DFT results

We ran DFT (PBE) on Ta3Si5 in Pmmm, #47 and found that its volume of the conventional unit cell is 123.7 Å³ and its number of atoms in the cell is 8. When C4H10Br2AuN10 in P-1 is calculated with rVV10, the unit cell volume (27 atoms) is 312.7 Å³.